DFT results

Task: estimate the HSE result for Na3ScI6 in P-31c, #163.
Answer: calculated energy gap 3.61 eV

Task: estimate the r²SCAN result for CaLaAlO4 in I4mm.
Answer: volume per atom 12.1 Å^3/atom